HSE06+D3 gives C4H8N2O2Se (P-1) (-0.5% biaxial strain parallel to (010)) a mean atomic volume of 9.8 Å3/atom.